Simulation summary

At the r2SCAN+U shifted to the HSE06 gap level, Mn4P3O12 [No. 2] shows a computed blueshift of the absorption onset from the bandgap of 0.01 eV, a threshold energy for direct absorption of 10 per micrometer of 2.05 eV, an α at 589 nm (direct transitions only) of 14 per μm and an ideal solar conversion efficiency of a 0.5 micron thick PV cell without phonon-assisted absorption of 20.0 %.